r2SCAN+rVV10 with HSE06 band edges run on monolayer SnS2 on Ti3C2Cl2 (remark: this method failed a lab check: a barrier's change between two contacts, against spectra) finished: electron Schottky barrier = 0.259 eV, hole Schottky barrier = 2.204 eV
r2SCAN run on intermetallic Mg₂In₃Sn₃ (Pmmm, No. 47) finished: calculated band gap = 0.00 eV